In2(CN2)3 (R-3c), sulfur atom occupying a nitrogen lattice site (S_{N}), in equilibrium with the host's decomposition products by r2SCAN with HSE06 band edges (remark: further charges may be stable) -> formation energy for EF in the middle of the band gap 2.04 eV
ZnNiGaO4 (C2/c) by r2SCAN+U -> single-crystal elastic constant C46 -2.1 GPa